| Compound | Space group | Functional | Result |
|---|---|---|---|
| monoclinic Ga3Al2InTe3Se3 | Cm | r2SCAN+D3(BJ) | cell volume V 691.2 Å³; number of formula units Z 2 |
| CdF2 | P-3m1 | PBE+D3(BJ) | cell volume V 122.7 Å³; number of atoms in the cell 9 |
| orthorhombic Ni2CaLa2 | Cmmm | MACE-MPA-0 (machine-learned potential) | cell volume V 266.4 Å³; number of formula units Z 2 |
| monoclinic Y2O3 | C2/m | SevenNet-0 (machine-learned potential) | cell volume V 424.2 Å³; number of formula units Z 6; volume per atom 14.14 Å³ |
| Ag2Ni3Sn2 | R-3m | HISS+SOC | cell volume V (hexagonal axes, 21 atoms) 327.1 Å³ |
| monoclinic Ag2Tl2TeS | P2_1/m | r2SCAN+rVV10 | cell volume V 297.7 Å³; number of formula units Z 2 |
| Ag2CdGeSe2Te2 | Fmm2 | HSE12s | cell volume V 943.8 Å³; number of atoms in the cell 32; volume per atom 29.49 Å³ |
| stibnite Sb2S3 | Pnma | PBE+D3(BJ) | cell volume V 468.2 Å³; number of atoms in the cell 20 |
| tetragonal Ga2PdSe4 | I4/m | r2SCAN+rVV10 | cell volume V 327.2 Å³; number of formula units Z 2 |
| trigonal Au3NaSe2 | P-3m1 | PBE | cell volume V 168.0 Å³; number of atoms in the cell 6 |
| UOTe | P4/nmm | r2SCAN | cell volume V (Z = 2) 124.3 Å³; volume per atom 20.72 Å³ |
| Mg2CoH5 | I4mm | r2SCAN | cell volume V 128.0 Å³; number of atoms in the cell 16 |
| Ti8Ta4Co3Ni | I4/mmm | r2SCAN | cell volume V (Z = 2) 488.4 Å³ |
| cubic InFeMn6O2 | Fm-3m | MS-B86bl | cell volume V (Z = 4) 517.1 Å³ |
| V6O13 | C2/m | r2SCAN+U | cell volume V 434.7 Å³; number of formula units Z 2 |
| monoclinic In5ZnPd6 | C2/m | r2SCAN | cell volume V 405.3 Å³; number of atoms in the cell 24 |